DFT results

| formula | space group | system | theory | result |
|---|---|---|---|---|
| Cd3Hg3S4Se2 | P1 | 1 + 1 superlattice | r2SCAN meta-GGA | density 6.300 g cm⁻³; average nearest-neighbour interatomic distance 2.573 Å; lattice constant a 7.325 Å; b lattice parameter 7.347 Å; unit-cell edge length c 7.349 Å; mean bond length at the Hg site for 4-fold coordination 2.605 Å |
| orthorhombic Be2GeS4 | Pmn21, #31 | - | r2SCAN meta-GGA | atomic volume 17.8 Å^3/atom |
| Y2PdZn | P21/m | - | r2SCAN meta-GGA | worst-axis resistivity scaling figure of merit ρ0 × λ 23.6 ×10⁻¹⁶ Ω m² |
| tetragonal YGe2TaO8 | I-4m2, #119 | - | MACE-MPA-0 (machine-learned potential) | C44 71.56 GPa; νH 0.321; vL (polycrystal) 6.849 km s⁻¹; aggregate shear-wave velocity VS 3.518 km s⁻¹; elastic Debye temperature θD 508.1 K |
| pyrochlore Er2Mn2O7 | - | - | r²SCAN+U | elastic tensor component C11 379 GPa; elastic tensor component C12 132 GPa; elastic tensor component C44 128 GPa |
| tetragonal KPtPS4 | I4/mcm, #140 | - | r²SCAN+rVV10 | K 3p orbital occupancy per atom 6.0; band center ε_3p − E_VBM of occupied K states -13.23 eV; Pt 5d orbital occupancy per atom 8.7; band center ε_5d − E_VBM of occupied Pt states -2.25 eV; P 3p orbital occupancy per atom 2.8; S 3p orbital occupancy per atom 4.6 |
| TiSn(BO3)2 | R-3 | - | r²SCAN+rVV10 | atomic volume 11.0 Å^3/atom |
| triclinic MgTi3V5O16 | P1, #1 | - | r²SCAN+U | E_above_hull 80 meV atom⁻¹; density 4.13 g cm⁻³ |